CrLiAsO (space group Pmma) by r²SCAN -> μ_0M_s 0.42 T, spin polarization P at the Fermi energy 64 %
Li2FePuO6 (space group R3) by r²SCAN+U -> μ_0M_s 0.66 T
Li2AgMnBr6 (space group P1) by r²SCAN+U+rVV10 -> μ_0M_s 0.19 T, spin polarization P at the Fermi energy 100 %
Sr6Ir2In (space group Immm) by r²SCAN -> μ_0M_s 0.078 T, spin polarization P at the Fermi energy -19 %